DFT results

formula	space group	functional	a [Å]	cell length c [Å]	calculated density [g/cm³]	mean nearest-neighbor separation [Å]	shortest center-to-vertex distance in the S coordination polyhedron [Å]	longest S bond length in the first coordination shell [Å]
CdPb$_2$S$_4$Sn	P4mm, #99	DFT-r2SCAN	4.134	11.66	6.449	2.728	2.599	3.290